Q: What does PBEsol give for Ag7Cu2 (I4/mmm, no. 139)?
A: The unit cell volume (18 atoms) is 278.5 Å³ and the volume per atom is 15.47 Å³.